DFT results

compound	space group	system	functional	theoretical forbidden gap width at the crystal surface [eV]
(001) Rb$_2$CuBr$_2$Cl$_2$ surface	Cmce, no. 64	Cl-terminated, with Rb$_2$CuBr$_2$ beneath	r2SCAN+rVV10	0.75